First-principles data

* AsCl₂Gd₂ [P3̄m1, No. 164]: r2SCAN+rVV10 atomic volume 26.2 Å^3/atom